Calculated properties

compound & space group & case & theory & remark & result \\
\hline
rhombohedral sodium niobate & R3c & - & r2SCAN meta-GGA & - & largest longitudinal component of the piezoelectric stress tensor in any direction 5.66 C/m2; highest longitudinal piezoelectric charge constant d 85.1 pC/N; largest shear piezoelectric strain coefficient 171 pC/N; hydrostatic d coefficient magnitude 13.9 pC/N; maximum longitudinal g coefficient 93.9 mV m/N; max. coupling kt² 36.8 % \\
OsAgAc₂O₈ & P1̄ & - & r2SCAN meta-GGA & - & real part of the dielectric function at 633 nm 9.4; imaginary relative permittivity (2nk) at 633 nm 7.2 \\
Co₂Ta₉S₆ & P6̄2m & Ni substitutional on Co, 1 in 4 & OFR2 & doubtful: it includes the strain energy of another functional's geometry & substitution energy E_sub -0.02 eV \\
VPt3 & - & (001) film, about 9 Å thick ({0001} on the underlying hexagonal axes) & r2SCAN meta-GGA & doubtful & D(E) averaged from about 0.2 eV below to about 0.2 eV above E_F 0.889 states/eV per atom; near-E_F spin polarization 20.30 %; highest spin moment of any atom 1.599 μB \\
TiMn2Al5 & I4/mmm & - & r2SCAN+SOC & - & spin-only saturation magnetization μ₀M_s 0.56 T \\
Al₃AuNi₂Zr₃ & P6̄2m & - & r2SCAN meta-GGA & - & ε″ (interband, 3 eV) 14; ε″ (interband, 5 eV) 8.6 \\
GaB₂As₃ & I4̄m2 & - & r2SCAN meta-GGA & - & lowest optical phonon frequency at Γ (imaginary shown as negative) 103.5 cm⁻¹; direction-averaged lattice contribution to the thermal conductivity at room temperature 64.26 W/m·K; lattice thermal conductivity perpendicular to the c axis at room temperature 76.76 W/m·K; mean phonon thermal conductivity κ_ph at room temperature, excluding phonon-isotope scattering 67.49 W/m·K \\
HfZnN₂ & P3m1 & electron transport & HSE06+SOC & - & (S²σ/τ)_max at room temperature 54 ×10¹⁰ W/(m K² s); (S²σ/τ)_max at T = 600 K 100 ×10¹⁰ W/(m K² s); (S²σ/τ)_max at T = 900 K 140 ×10¹⁰ W/(m K² s) \\